r²SCAN run on LiLuOF2 [Pca21] finished: magnetic moment per atom = 0.00 Bohr magnetons per atom
r²SCAN+rVV10 run on triclinic BrClPdS [P-1, #2] finished: magnetic moment per atom = 0.00 Bohr magnetons per atom
r²SCAN run on tetragonal Cu5GaZn2 [I4/mmm, #139] finished: magnetic moment per atom = 0.00 Bohr magnetons per atom
r²SCAN run on trigonal IrRh2Sc3 [P-3m1, #164] finished: magnetic moment per atom = 0.00 Bohr magnetons per atom